With DFT-PBEsol, we obtain for rhombohedral Zr<sub>3</sub>NbN<sub>4</sub> (space group R-3m, No. 166) a conventional cell volume (hexagonal axes, 24 atoms) of 274.6 Å³ and a volume per atom of 11.44 Å³. Calculations on Be2BO3H (space group R-3c) with PET-OMat-S+D3(BJ) (machine-learned potential) yield a conventional cell volume (hexagonal axes) of 400.9 Å³, a number of formula units Z of 6 and a volume per atom of 9.546 Å³. With DFT-PBEsol, we obtain for Nb2AlC MAX phase (space group P63/mmc) a conventional cell volume (8 atoms) of 114.4 Å³ and a volume per atom of 14.30 Å³. Calculations on rhombohedral Mg<sub>7</sub>S<sub>4</sub>Se<sub>3</sub> (space group R3m, No. 160) with PET-MAD-S 1.6+D3(BJ) (machine-learned potential) yield a conventional cell volume (hexagonal axes, 42 atoms) of 1001 Å³. Calculations on trigonal Se with rev-vdW-DF2 yield a conventional cell volume of 76.80 Å³ and a number of atoms in the cell of 3. Calculations on orthorhombic Hf<sub>4</sub>Be<sub>2</sub>GeSiTe<sub>2</sub> (space group Pmm2, No. 25) with r²SCAN+rVV10 yield a conventional cell volume of 189.6 Å³ and a number of formula units Z of 1. Calculations on trigonal LiGaS<sub>2</sub> (space group P-3m1, No. 164) with DFT-PBEsol yield a conventional cell volume (4 atoms) of 65.09 Å³. With DFT (r2SCAN), we obtain for trigonal Hf<sub>4</sub>Zn<sub>2</sub>CN (space group P-3m1, No. 164) a conventional cell volume (Z = 1) of 127.3 Å³. Calculations on Ti15RuS32 (space group R-3m) with r²SCANh yield a conventional cell volume (hexagonal axes, Z = 3) of 2796 Å³. With DFT-PBEsol, we obtain for tetragonal ZnGa<sub>2</sub>GeO<sub>6</sub> (space group I4/m, No. 87) a conventional cell volume of 217.2 Å³ and a number of atoms in the cell of 20. With DFT (r2SCAN), we obtain for tetragonal La<sub>4</sub>Y<sub>26</sub>HgN<sub>30</sub> (space group P4/mmm, No. 123) a conventional cell volume (Z = 1) of 980.3 Å³. Calculations on triclinic H<sub>2</sub>GaCl<sub>5</sub> (space group P1, No. 1) with r²SCAN+D3(BJ) yield a conventional cell volume of 184.9 Å³ and a number of atoms in the cell of 8. Calculations on monoclinic SnC (space group P2<sub>1</sub>/m, No. 11) with r²SCAN+rVV10 yield a conventional cell volume (Z = 40) of 1734 Å³. Calculations on Cd4S3Se (space group Pm) with DFT-PBEsol yield a conventional cell volume of 408.1 Å³ and a number of formula units Z of 2. With r²SCAN+U, we obtain for orthorhombic Ca<sub>3</sub>MnO<sub>4</sub> (space group Cmmm, No. 65) a conventional cell volume of 208.5 Å³ and a number of formula units Z of 2. With hybrid DFT (HSE06), we obtain for rock-salt KF a conventional cell volume (8 atoms) of 154.7 Å³. Calculations on Ti7SnO16 (space group P1) with r²SCANh yield a conventional cell volume of 260.9 Å³ and a number of atoms in the cell of 24. Calculations on orthorhombic LiYZnPo<sub>3</sub> (space group Cmc2<sub>1</sub>, No. 36) with r²SCAN+rVV10 yield a conventional cell volume of 781.7 Å³ and a number of formula units Z of 4. With r²SCANh, we obtain for Ca3Al2Si3O12 (space group Ia-3d) a conventional cell volume (160 atoms) of 1651 Å³. Calculations on orthorhombic ordered In<sub>0.5</sub>Al<sub>0.5</sub>P<sub>0.5</sub>Sb<sub>0.5</sub> (space group P222<sub>1</sub>, No. 17) with GAM yield a conventional cell volume (8 atoms) of 226.5 Å³. With rVV10, we obtain for orthorhombic TaVCN (space group Pmm2, No. 25) a conventional cell volume of 82.87 Å³ and a number of atoms in the cell of 8. With r²SCAN+rVV10, we obtain for tetragonal Cs<sub>2</sub>HgAlBr<sub>5</sub> (space group I4mm, No. 107) a conventional cell volume (Z = 2) of 606.1 Å³ and a volume per atom of 33.67 Å³. With DFT-PBEsol, we obtain for orthorhombic Bi<sub>2</sub>O<sub>2</sub>S (space group Pnnm, No. 58) a conventional cell volume (10 atoms) of 173.8 Å³. Calculations on C18H12F4 (space group P-1) with r²SCAN+rVV10 yield a conventional cell volume of 329.1 Å³ and a number of formula units Z of 1.